Calculated properties

crystal; space group; system; theory; result
C₆H₅O₂N; P-1, triclinic; -; DFT-HSE06; "calculated least direct gap 4.35 eV; calculated band gap with spin-orbit coupling 4.33 eV"
CoCu; R-3m, rhombohedral; point defect Au_Cu (next to 3 Co and 9 Cu), dopant: Au, 25%; PBEsol+DMFT; "largest lasting moment of a d shell in the paramagnet 1.119 μB; largest instantaneous moment of a d shell 1.711 μB"
C12H12CoN2O6V2; P-1; -; r2SCAN+rVV10; "elastic constant (C44) 29.5 GPa; elastic constant (C55) 12.3 GPa; elastic constant (C66) 12.7 GPa; elastic constant (C14) 2.3 GPa; elastic constant (C15) 1.6 GPa; elastic constant (C16) 1.3 GPa"
In₂Pd₈Zn; -; (110) thin film, ca. 12 Å thick, in the ordered crystal's own setting, outermost In sites occupied by Cd; DFT-r2SCAN; work function 4.51 eV